Computed values

| Crystal | Symmetry | Case | Method | Remark | Result |
|---|---|---|---|---|---|
| K3MoF6 | Fm-3m | - | r²SCAN+U | - | ΔHf -2.95 eV atom⁻¹ |
| monoclinic Ca₃IrO₆ | P2₁/c | - | r2SCAN meta-GGA | - | theoretical band gap 0.70 eV |
| monoclinic Ti₃SnO₇ | P2₁/m | neutral Sn vacancy, in the tin-rich limit | r2SCAN meta-GGA | Another defect let the crystal relax to a form that is 3 meV per atom lower, so the crystal is unstable at 0 K | change in net magnetisation 0.0 μB |
| AlB2-type ZrB2 | P6/mmm | - | SOGGA | - | theoretical band gap 0.00 eV |
| monoclinic Hf₂PdSi₂ | C2/m | - | r2SCAN meta-GGA | - | mean atomic volume 16.6 Å^3/atom |
| tetragonal Ca₄MnO₅ | I4/m | - | r²SCAN+U | - | bulk modulus 123 GPa |
| hexagonal Zr₂AlO | P6₃/mmc | - | MACE-MPA-0 (machine-learned potential) | doubtful: it relaxed to a cell whose proportions differ from the given one's by over 8% | C44 89.34 GPa; Hill-averaged Poisson ratio 0.311; longitudinal sound speed in the polycrystalline material 6.243 km s⁻¹; speed of sound (shear waves, polycrystal) 3.267 km s⁻¹; θD from the mean sound velocity 427.4 K |
| Y2ScPd2 | P4/mbm | - | r2SCAN meta-GGA | - | average QTAIM atomic volume of Y 16.9 Å3; average QTAIM atomic volume of Sc 18.6 Å3; average QTAIM atomic volume of Pd 30.7 Å3 |
| tetragonal MgPt₅Pd₂ | I4/mmm | - | r2SCAN meta-GGA | - | lattice constant a 3.910 Å; lattice constant c 15.81 Å; density ρ 16.66 g cm⁻³; mean NN distance 2.758 Å; shortest interatomic contact 2.758 Å |
| orthorhombic Y₃Sc₂Ag₃ | Immm | - | r2SCAN meta-GGA | - | real part of the relative permittivity at 633 nm -4.6; imaginary dielectric function ε2(633 nm) 12 |
| Sr2InGa4Al3 | P-4m2 | - | r2SCAN meta-GGA | - | partial DOS of Sr 4d states at EF per eV and Sr atom 0.14; partial DOS of In 5s states at EF per eV and In atom 0.087; partial DOS of In 5p states at EF per eV and In atom 0.12; partial DOS of Ga 4s states at EF per eV and Ga atom 0.038; partial DOS of Ga 4p states at EF per eV and Ga atom 0.20; partial DOS of Al 3p states at EF per eV and Al atom 0.14 |
| orthorhombic YMgInS₄ | Imma | substitutional Cr impurity at the Mg site, at the defect's most favorable μ limit | r²SCAN with HSE06 band edges | further charges may be stable | ΔHf (EF = E_VBM + Eg/2) -0.62 eV |
| trigonal AlSiO₃ | P3̄1m | (0001) in-plane biaxial strain of +1.5% | PET-MAD-S 1.6 (machine-learned potential) | - | strain energy Es 6.314 meV/atom; avg. in-plane stress (+ = tension) 6.163 GPa |
| monoclinic Mn₁₀PbSi | C2/m | - | r2SCAN meta-GGA | - | frequency of the lowest Γ-point optical mode (negative values denote imaginary frequencies) 89.67 cm⁻¹ |
| Ca2CuGa7 | P-4m2 | - | r2SCAN meta-GGA | - | average QTAIM atomic volume of Ca 14.4 Å3; average QTAIM atomic volume of Cu 17.3 Å3; average QTAIM atomic volume of Ga 20.5 Å3 |
| Ba2Ta15O32 | R-3 | at 600 K | r2SCAN meta-GGA | - | median mean free path (MFP) of heat-conducting phonons 12 nm; median phonon group velocity (heat-carrying modes) 1.9 km s⁻¹; median τ of heat-carrying phonons 6.3 ps |
| cubic MoPt₃ | Pm3̄m | lattice parameters set to CrPt₃ values | PET-OMat-S (machine-learned potential) | - | frequency of the lowest Γ-point optical mode (negative values denote imaginary frequencies) 104.8 cm⁻¹ |
| orthorhombic YRu₂Al₁₀ | Cmcm | - | r2SCAN meta-GGA | - | average interband dielectric loss factor ε″ over the 800–2500 nm band 32 |
| monoclinic Hf₂NiSi₂ | C2/m | - | rMGGAC | - | theoretical band gap 0.00 eV |
| triclinic C₂₆H₄₂N₄ | P1̄ | - | HSE06 hybrid DFT | - | theoretical minimum direct band gap 4.00 eV; theoretical band gap with SOC 3.94 eV |
| pyrochlore cadmium pyrotantalate | - | - | r2SCAN meta-GGA | - | density ρ 8.27 g cm⁻³; energy above the lowest-energy combination of other phases -27 meV/atom; cohesive energy of the solid 5.92 eV atom⁻¹ |
| hexagonal NdCuIn | P6̄2m | (0001) slab, terminated by Nd₃Cu over Cu₂In₃ | r2SCAN meta-GGA | - | work function φ 2.81 eV |
| monoclinic CsCu₂NiBr₈ | C2/m | - | r²SCAN+U+rVV10 | - | magnetic moment 0.07 μB per atom |
| monoclinic NaTlFe₂I₈ | C2/m | - | r²SCAN+U+rVV10 | - | 6s orbital population per Tl atom (occupied states) 2.0; centre of gravity of the occupied Tl 6s states with respect to the top of the valence band -3.96 eV; 6p orbital population per Tl atom (occupied states) 0.9; 3d orbital population per Fe atom (occupied states) 6.1; centre of gravity of the occupied Fe 3d states with respect to the top of the valence band -5.59 eV; 5p orbital population per I atom (occupied states) 5.4 |